First-principles data

r²SCAN with HSE06 band edges run on MgSiP2 (space group Pna21), Mg on Si's site (remark: further charges may be stable) finished: transition level above valence band (-1/-2) = 0.91 eV, transition level below conduction band (-1/-2) = 1.64 eV
r²SCAN with HSE06 band edges run on CuAu-ordered Ga2AsP (space group P-4m2), P vacancy (remark: further charges may be stable) finished: transition level above valence band (+3/+1) = 0.03 eV, transition level below conduction band (+3/+1) = 1.87 eV, transition level above valence band (+1/-1) = 0.91 eV, transition level below conduction band (+1/-1) = 0.98 eV, transition level above valence band (-1/-2) = 1.66 eV, transition level below conduction band (-1/-2) = 0.23 eV
DD-RSH-CAM run on Si2ON2 (space group Cmc21), Na on Si's site (remark: further charges may be stable) finished: transition level above valence band (+3/+1) = 2.17 eV, transition level below conduction band (+3/+1) = 5.97 eV, transition level above valence band (+1/-1) = 3.06 eV, transition level below conduction band (+1/-1) = 5.07 eV, transition level above valence band (-1/-2) = 3.57 eV, transition level below conduction band (-1/-2) = 4.56 eV
r²SCAN with HSE06 band edges run on Ti₃Y₄GeO₁₄ (space group R3̄m), missing titanium atom (V_Ti) finished: transition level above valence band (+1/0) = 1.67 eV, transition level below conduction band (+1/0) = 2.82 eV, transition level above valence band (0/-4) = 1.73 eV, transition level below conduction band (0/-4) = 2.76 eV
DFT-HSE06 run on AgBi₃O₁₀P₂ (space group P1), nitrogen substituting for oxygen (N_O), crystallographic site 1a located at 0.21, 0.51, 0.73 (remark: further charges may be stable) finished: transition level above valence band (0/-1) = 0.64 eV, transition level below conduction band (0/-1) = 3.08 eV
r²SCAN with HSE06 band edges run on MgBe2S3 (space group Cc), S vacancy, site 4a at 0.36 0.23 0.63 (remark: further charges may be stable) finished: transition level above valence band (+2/+1) = 2.20 eV, transition level below conduction band (+2/+1) = 1.92 eV, transition level above valence band (+1/0) = 2.57 eV, transition level below conduction band (+1/0) = 1.55 eV
DFT-HSE06 run on ZnAgPS₄ (space group Pna2₁), strontium substituting for silver (Sr_Ag) finished: transition level above valence band (+1/-1) = 2.54 eV, transition level below conduction band (+1/-1) = 0.85 eV
r²SCAN+rVV10 with HSE06 band edges run on hexagonal ZnTe (space group P6₃mc), tellurium-on-zinc antisite (Te_Zn) finished: transition level above valence band (+2/+1) = 0.07 eV, transition level below conduction band (+2/+1) = 2.27 eV, transition level above valence band (+1/0) = 0.46 eV, transition level below conduction band (+1/0) = 1.88 eV, transition level above valence band (0/-1) = 1.45 eV, transition level below conduction band (0/-1) = 0.89 eV
DFT-HSE06 run on a-La₂O₃, lutetium substituting for lanthanum (Lu_La), averaged over sites (remark: this method failed its lab check; a learned potential made the glass) finished: transition level above valence band (+1/0) = 0.66 eV, transition level below conduction band (+1/0) = 4.08 eV
DFT-r2SCAN run on cubic ZnSe, complex of a missing zinc atom and hydrogen in an interstitial position (V_Zn–Hᵢ) (remark: the host may rearrange around v_Zn–H_i(+1)) finished: transition level above valence band (+1/-1) = -0.14 eV
r²SCAN with HSE06 band edges run on Ca2Al2O5 (space group Fmmm), Ca vacancy (remark: further charges may be stable) finished: transition level above valence band (-1/-2) = 1.40 eV, transition level below conduction band (-1/-2) = 3.76 eV
r²SCAN with HSE06 band edges run on AlGaAg₂S₄ (space group I4̄), strontium substituting for silver (Sr_Ag), Wyckoff site 2c, atomic coordinates 0, 0.5, 0.25 finished: transition level above valence band (+1/0) = 2.66 eV, transition level below conduction band (+1/0) = 0.05 eV
r²SCAN with HSE06 band edges run on KSi₂P₃ (space group C2/c), hydrogen in an interstitial position (Hᵢ) finished: transition level above valence band (+1/0) = 1.64 eV, transition level below conduction band (+1/0) = 0.04 eV
DFT-HSE06 run on kesterite SnZnAg₂Te₄, strontium substituting for silver (Sr_Ag), Wyckoff site 2c, atomic coordinates 0, 0.5, 0.25 finished: transition level above valence band (+1/0) = 0.87 eV, transition level below conduction band (+1/0) = 0.01 eV
DFT-HSE06 run on NbLiCl₆ (space group R3̄), missing lithium atom (V_Li) (remark: The perfect crystal gains by a distortion that a defect or a carrier set off in another calculation, so it is probably unstable at 0 K, and these numbers are for the undistorted form) finished: transition level above valence band (+1/-1) = 1.01 eV, transition level below conduction band (+1/-1) = 2.12 eV
DFT-HSE06 run on SnAg₂SeS₂ (space group Cmc2₁), fluorine substituting for selenium (F_Se) finished: transition level above valence band (+1/0) = 0.66 eV, transition level below conduction band (+1/0) = 0.39 eV, transition level above valence band (0/-1) = 0.70 eV, transition level below conduction band (0/-1) = 0.34 eV
DFT-HSE06 run on CaZnO2 (space group Pna21), Al on Zn's site finished: transition level above valence band (+1/0) = 3.77 eV, transition level below conduction band (+1/0) = 0.07 eV
PBE0 run on monoclinic ZrO2 (space group P21/c), Sr on Zr's site next to Y on Zr's site (remark: the host may rearrange around Sr_Zr–Y_Zr(0); the host may rearrange around Sr_Zr–Y_Zr(-1)) finished: transition level above valence band (0/-1) = 1.25 eV
DFT-HSE06 run on ferroelectric orthorhombic HfO₂, complex of aluminum substituting for hafnium and tantalum substituting for hafnium (Al_Hf–Ta_Hf) (remark: some electrons of Al_Hf–Ta_Hf(-3) may be the host's own; some electrons of Al_Hf–Ta_Hf(-4) may be the host's own; Al_Hf–Ta_Hf(-4) may not be converged) finished: transition level above valence band (-3/-4) = 5.37 eV, transition level below conduction band (-3/-4) = 0.72 eV
DFT-HSE06 run on ordered ZnTe₀.₅Se₀.₅ (space group I4̄2d), missing selenium atom (V_Se) (remark: further charges may be stable) finished: transition level above valence band (+2/0) = 1.03 eV, transition level below conduction band (+2/0) = 1.25 eV, transition level above valence band (0/-2) = 1.86 eV, transition level below conduction band (0/-2) = 0.43 eV
r²SCAN with HSE06 band edges run on Mg2ZnN2 (space group I4/mmm), interstitial H finished: transition level above valence band (+1/-1) = 1.01 eV, transition level below conduction band (+1/-1) = 0.32 eV
DFT-HSE06 run on MoFe2P12 (space group Pbcn), Ge on P's site, site 8d at 0.17 0.02 0.8 finished: transition level above valence band (0/-1) = 0.24 eV, transition level below conduction band (0/-1) = 0.40 eV
DD-RSH-CAM run on LiGeBO4 (space group I-4), Si on B's site finished: transition level above valence band (+1/-1) = 7.09 eV, transition level below conduction band (+1/-1) = 2.17 eV
r²SCAN with HSE06 band edges run on Dy₂OS₂ (space group P2₁/c), missing oxygen atom (V_O) (remark: further charges may be stable; 4f levels left out) finished: transition level above valence band (+2/+1) = 1.76 eV, transition level below conduction band (+2/+1) = 1.78 eV, transition level above valence band (+1/0) = 2.62 eV, transition level below conduction band (+1/0) = 0.93 eV
r²SCAN+rVV10 with HSE06 band edges run on Nb₂Se₉ (space group P1̄), nitrogen substituting for selenium (N_Se), crystallographic site 2i, (x, y, z) = (0.08, 0.84, 0.17) finished: transition level above valence band (+1/0) = 0.43 eV, transition level below conduction band (+1/0) = 1.05 eV, transition level above valence band (0/-1) = 1.04 eV, transition level below conduction band (0/-1) = 0.44 eV
r²SCAN+rVV10 with HSE06 band edges run on MgCu₂SiTe₄ (space group I4̄2m), missing copper atom (V_Cu) finished: transition level above valence band (0/-1) = 0.07 eV, transition level below conduction band (0/-1) = 1.49 eV
DD-RSH-CAM run on beta-SnB₄O₇, silicon substituting for boron (Si_B), 4b site (0.12, 0.67, 0.45) finished: transition level above valence band (+1/-1) = 5.21 eV, transition level below conduction band (+1/-1) = 0.69 eV
r²SCAN with HSE06 band edges run on BaAs2O6 (space group C2/c), interstitial H finished: transition level above valence band (+1/-1) = 3.39 eV, transition level below conduction band (+1/-1) = 1.61 eV
DFT-HSE06 run on AlCd₂AgTe₄ (space group I4̄2m), cadmium-on-silver antisite (Cd_Ag) finished: transition level above valence band (+1/0) = 1.81 eV, transition level below conduction band (+1/0) = 0.02 eV
DFT-HSE06 run on dmitryivanovite (Al₂CaO₄), silicon substituting for aluminum (Si_Al), Wyckoff 4e, x = 0.23, y = 0.06, z = 0.37 (remark: further charges may be stable) finished: transition level above valence band (+1/-1) = 6.16 eV, transition level below conduction band (+1/-1) = 0.10 eV
r²SCAN with HSE06 band edges run on Hf₂Y₂O₅Se₂ (space group I4/mmm), hafnium-on-yttrium antisite (Hf_Y) (remark: further charges may be stable) finished: transition level above valence band (+1/0) = 2.49 eV
DFT-r2SCAN run on ZnGaInO₄ (space group P2/m), complex of aluminum substituting for gallium and a missing zinc atom (Al_Ga–V_Zn), ordered alloy structure (remark: the host may rearrange around Al_Ga–v_Zn(+1); a lower state of Al_Ga–v_Zn(+1) may be missing; Al_Ga–v_Zn can rearrange into a lower defect) finished: transition level above valence band (+1/-2) = 0.21 eV